Simulation summary

[GGA-PBEsol] magnesium zirconium oxide MgZr2O5 in Cmcm: conventional cell volume = 428.0 Å³, number of atoms in the cell = 32, volume per atom = 13.38 Å³
[DFT-LDA] intermetallic CuNiAl2 in Fm-3m: conventional cell volume (16 atoms) = 190.0 Å³
[PET-OMAD-S (machine-learned potential)] Ti6PdCu in Pm-3: conventional cell volume (8 atoms) = 122.0 Å³
[PET-OMAD-S (machine-learned potential)] half-Heusler LiMgBi in F-43m: conventional cell volume (Z = 4) = 307.5 Å³
[GGA-PBE] rock-salt NbC: conventional cell volume = 91.01 Å³, number of formula units Z = 4, volume per atom = 11.38 Å³
[GGA-PBEsol] TaPtSi in Pnma: conventional cell volume = 179.1 Å³, number of atoms in the cell = 12
[HSE] potassium titanium oxide K2Ti4O9 in C2/m: conventional cell volume (60 atoms) = 802.2 Å³
[r²SCAN] intermetallic ThNi2Al3 in P6/mmm: conventional cell volume = 98.22 Å³, number of formula units Z = 1